Calculated properties

We ran r²SCAN+U on rubidium vanadyl phosphate (RbVO(PO<sub>4</sub>)) in P2<sub>1</sub>2<sub>1</sub>2<sub>1</sub>, #19 (for T = 600 K) and found that its ω at 50% κ<sub>ph</sub> accumulation is 42 1/cm and its ω at 90% κ<sub>ph</sub> accumulation is 379 1/cm.
When Ag<sub>2</sub>Zn in C2/m, #12 is calculated with r2SCAN, the Ag 4d partial density of states at the Fermi level per eV per Ag atom is 0.039 and the Zn 3d partial density of states at the Fermi level per eV per Zn atom is 0.005.
We ran r2SCAN on a (101)-oriented BaIn<sub>4</sub> surface in I4/mmm, #139 (top layer half a plane of Ba, then In) and found that its surface formation energy is 0.6 J m⁻².
When a neutral Li monovacancy (V<sub>Li</sub>) in LiMg<sub>2</sub>Tl in Fm-3m, #225 (Li-rich regime) is calculated with r2SCAN, the ΔE<sub>f</sub> without atomic relaxation is 0.13 eV.
We ran r2SCAN on Ba<sub>5</sub>In<sub>2</sub>Sn in I4/mcm, #140 and found that its μ_In is 0.06 μ_B.
When a (11-20)-oriented CdAlBiTe surface in R3m, #160 is calculated with r²SCAN+rVV10, the surface formation energy is 0.5 J m⁻².
When Sr3RuC4 in C2/m is calculated with r2SCAN, the closest C–C contact distance is 1.29 angstrom, the nearest-neighbour Ru–C distance is 2.00 angstrom and the nearest-neighbour Sr–C distance is 2.74 angstrom.
When LiYbAs in Pnma, #62 is calculated with r2SCAN, the imaginary part of the interband dielectric function at 0.5 eV is 13, the imaginary part of the interband dielectric function at 0.75 eV is 12, the imaginary part of the interband dielectric function at 1 eV is 8.1, the imaginary part of the interband dielectric function at 1.25 eV is 7.0, the imaginary part of the interband dielectric function at 1.5 eV is 3.5 and the imaginary part of the interband dielectric function at 2 eV is 3.3.
We ran r2SCAN on SrIr<sub>2</sub>In<sub>8</sub> in Pbam, #55 and found that its Sr 4d partial density of states at the Fermi level per eV per Sr atom is 0.14, its Ir 5d partial density of states at the Fermi level per eV per Ir atom is 0.21, its In 5s partial density of states at the Fermi level per eV per In atom is 0.034 and its In 5p partial density of states at the Fermi level per eV per In atom is 0.14.
We ran r2SCAN on Ti<sub>4</sub>SiN<sub>3</sub> in P6<sub>3</sub>/mmc, #194 and found that its B<sub>0</sub> is 232 GPa.
We ran r2SCAN on CuAu-ordered InGaP<sub>2</sub> in P-4m2, #115 and found that its B<sub>0</sub> is 77 GPa.
We ran r²SCAN with spin–orbit coupling on Ca<sub>3</sub>BiSb in Pmmn, #59 (remark: The undoped crystal's own electrons and holes change the coefficient by 10 μV/K or more up to 10¹⁸ per cm³ at 600 K and up to 10¹⁹ at 900 K, and the second set's often at heavier doping and lower temperature too. Those values hang on the gap, and on giving electrons and holes the same relaxation time. r2SCAN usually makes a gap too narrow) and found that its undoped electrical conductivity over relaxation time along the a axis at 600 K is 0.0059 ×10¹⁸ per Ω m s, its undoped electrical conductivity over relaxation time along the a axis at 900 K is 0.10 ×10¹⁸ per Ω m s, its undoped electrical conductivity over relaxation time along the b axis at 600 K is 0.013 ×10¹⁸ per Ω m s, its undoped electrical conductivity over relaxation time along the b axis at 900 K is 0.18 ×10¹⁸ per Ω m s, its undoped electrical conductivity over relaxation time along the c axis at 600 K is 0.0097 ×10¹⁸ per Ω m s and its undoped electrical conductivity over relaxation time along the c axis at 900 K is 0.16 ×10¹⁸ per Ω m s.
We ran r²SCAN+rVV10 with HSE06 band edges on Nd replacing Bi (Nd<sub>Bi</sub>) in guanajuatite (dibismuth triselenide) (growth environment most conducive to this defect, lattice site 4c (0.01, 0.25, 0.17)) and found that its formation energy in the +2 charge state with the Fermi level at the valence band maximum is -0.65 eV, its formation energy in the +1 charge state with the Fermi level at the valence band maximum is 0.25 eV, its formation energy in the 0 charge state with the Fermi level at the valence band maximum is 0.20 eV and its formation energy in the -2 charge state with the Fermi level at the valence band maximum is 3.58 eV.
We ran r2SCAN on TiPd<sub>3</sub>Sn in Cmcm, #63 and found that its worst-axis resistivity scaling figure of merit ρ<sub>0</sub> × λ is 76.4 ×10⁻¹⁶ Ω m².
We ran r²SCAN+U on Ni3NbO6 in P21/c and found that its volume is 11 A^3/atom.
We ran r²SCAN with HSE06 band edges on Ge on the Se site (Ge<sub>Se</sub>) in Al<sub>2</sub>GeSe in I-42d, #122 (remark: further charges may be stable) and found that its (0/1-) defect level above the top of the valence band is 0.68 eV, its (0/1-) defect level below the bottom of the conduction band is 1.13 eV, its (1-/2-) defect level above the top of the valence band is 1.08 eV and its (1-/2-) defect level below the bottom of the conduction band is 0.73 eV.